C$_{8}$H$_{10}$Br$_{2}$MnN$_{4}$O$_{2}$ (space group C2/c) was studied in r2SCAN+rVV10, where its closest O–H contact distance equals 0.97 Å, its closest C–H contact distance equals 1.08 Å, its closest C–N contact distance equals 1.33 Å, its closest Mn–N contact distance equals 2.27 Å and its closest H–Br contact distance equals 2.37 Å.
KLaPuBr$_{6}$ (space group P-31c) was studied in r2SCAN+U, where its closest La–Br contact distance equals 2.96 Å, its closest Pu–Br contact distance equals 3.02 Å and its closest K–Br contact distance equals 3.32 Å.
Within r2SCAN+rVV10, AuI (space group P4$_{2}$/ncm) is found to have a closest Au–I contact distance of 2.63 Å.
Within r2SCAN+rVV10, HgReO$_{4}$Cl (space group C2/m) is found to have a closest Re–O contact distance of 1.72 Å, a closest Hg–O contact distance of 2.12 Å and a closest Hg–Cl contact distance of 2.32 Å.